| Compound | Symmetry | Case | Theory | Remark | ⟨σ∥⟩ (tension positive) [GPa] |
|---|---|---|---|---|---|
| In₂SnBi₂ | C2/m, No. 12 | +1% biaxial strain parallel to (100) | DFT (r2SCAN) | - | 0.478 |
| HoPo (holmium polonide) | I4/mmm, No. 139 | +3% biaxial strain parallel to (001), zero out-of-plane strain | DFT-PBEsol | doubtful | 2.877 |
| orthorhombic perovskite calcium zirconate | - | +2.4% biaxial strain parallel to (010), zero out-of-plane strain | DFT (r2SCAN) | - | 8.751 |